Compound & Symmetry & Theory & Result \\
\hline
AlGa$_2$InSb$_4$ & Pmm2 & SevenNet-0 (machine-learned potential) & unit cell volume (8 atoms) 253.6 Å³ \\
NbZr$_2$N$_3$ & P$\bar{3}$m1 & DFT-LDA & cell volume V 67.44 Å³; number of formula units Z 1 \\
diamond-cubic germanium & Fd$\bar{3}$m & DFT (PBE) & volume of the unit cell 191.1 Å³; number of atoms in the cell 8; volume per atom 23.89 Å³ \\
AuTl$_2$Br$_3$ & R$\bar{3}$ & r2SCAN+rVV10 & unit cell volume (hexagonal axes) 1568 Å³; number of atoms in the cell 54; volume per atom 29.03 Å³ \\
La3ScO6 & Amm2 & MACE-MPA-0 (machine-learned potential) & volume of the conventional unit cell (Z = 2) 319.3 Å³; volume per atom 15.97 Å³ \\
Hg$_4$Hf$_6$C$_5$ & R$\bar{3}$m & r2SCAN meta-GGA & volume of the unit cell (hexagonal axes) 710.5 Å³; number of formula units Z 3 \\
Al$_2$GaInO$_6$ & R3 & SevenNet-0 (machine-learned potential) & unit cell volume (hexagonal axes) 303.7 Å³; number of atoms in the cell 30 \\
Pb3Si4Ge7 & R3m & PET-MAD-S 1.6 (machine-learned potential) & volume of the unit cell (hexagonal axes) 1078 Å³; number of formula units Z 3 \\
Ru$_2$NbTa & P4/mmm & DFT (PBEsol) & unit cell volume 62.21 Å³; number of formula units Z 1; volume per atom 15.55 Å³ \\
In$_2$RaBr$_6$ & R3 & r2SCAN+D3(BJ)-ATM+SOC & conventional cell volume (hexagonal axes) 1089 Å³; number of formula units Z 3 \\
In$_2$CdCo$_6$Sc$_3$ & C2/m & r2SCAN+rVV10 & conventional cell volume 345.3 Å³; number of atoms in the cell 24; volume per atom 14.39 Å³ \\
ScV2SbO6 & R3 & PBE+U & unit cell volume (hexagonal axes, 30 atoms) 357.0 Å³ \\
Si$_4$Ge$_2$CSn & P3m1 & GFN1-xTB (tight binding) & unit cell volume (8 atoms) 161.5 Å³; volume per atom 20.19 Å³ \\
Ga$_5$Pd & P$\bar{6}$2m & DFT (PBEsol) & unit cell volume 98.57 Å³; number of formula units Z 1 \\
Ta$_4$P$_5$ & I4/m & r2SCAN meta-GGA & volume of the unit cell 305.3 Å³; number of formula units Z 2; volume per atom 16.96 Å³ \\
YRuZn4 & F-43m & r2SCAN meta-GGA & unit-cell volume (24 atoms) 369.7 Å³; volume per atom 15.40 Å³ \\
CuGeF$_4$ & C2/c & PET-OMat-S (machine-learned potential) & volume of the unit cell 330.6 Å³; number of formula units Z 4; volume per atom 13.78 Å³ \\
PbTiO3 & R3m & r2SCAN meta-GGA & cell volume (hexagonal axes, 15 atoms) 187.8 Å³ \\
Hg$_3$CdS$_4$ & R3m & PET-OMAD-S+D3(BJ) (machine-learned potential) & unit-cell volume (hexagonal axes) 586.1 Å³; number of formula units Z 3; volume per atom 24.42 Å³ \\
cubic BaSnO3 & Pm-3m & DFT (PBEsol) & unit cell volume (5 atoms) 70.58 Å³ \\
CdBaSbCl & P4/nmm & r2SCAN meta-GGA & volume of the unit cell 244.9 Å³; number of atoms in the cell 8 \\
chalcopyrite CdSnP2 & I-42d & PET-OMat-S (machine-learned potential) & cell volume 419.5 Å³; number of formula units Z 4 \\
Li2MgIn & Fm-3m & DFT (PBE) & unit cell volume 302.4 Å³; number of atoms in the cell 16; volume per atom 18.90 Å³ \\
CdMnBa$_2$O$_4$ & P4/mmm & MACE-MPA-0 (machine-learned potential) & unit cell volume (8 atoms) 150.4 Å³ \\